DFT results

We ran r²SCAN on Pd3Ag2Zn (Cmmm) and found that its energy above hull is 19 meV/atom, its cohesive energy is 3.51 eV/atom, its states at Fermi level is 0.21 per eV per atom, its unenhanced Sommerfeld coefficient is 2.88 mJ/(mol K²) and its density is 10.8 g/cm³.
We ran r²SCAN on Sr₂NiAuP₂ (P6̄m2) and found that its energy above hull is 68 meV/atom, its cohesive energy is 4.03 eV/atom, its states at Fermi level is 0.28 per eV per atom, its unenhanced Sommerfeld coefficient is 3.96 mJ/(mol K²), its density is 6.30 g/cm³ and its formation energy with spin-orbit coupling is -0.969 eV/atom.
When Ba₆PtAu (P3̄1c) is calculated with r²SCAN, the energy above hull is 7 meV/atom, the cohesive energy is 3.17 eV/atom, the states at Fermi level is 0.68 per eV per atom, the unenhanced Sommerfeld coefficient is 12.88 mJ/(mol K²), the density is 4.86 g/cm³ and the formation energy with spin-orbit coupling is -0.482 eV/atom.
We ran r²SCAN+rVV10 on Sr₂YbS₃ (P3̄m1) and found that its energy above hull is 29 meV/atom, its cohesive energy is 5.03 eV/atom, its states at Fermi level is 0.42 per eV per atom, its unenhanced Sommerfeld coefficient is 5.88 mJ/(mol K²), its density is 4.90 g/cm³ and its formation energy with spin-orbit coupling is -2.460 eV/atom.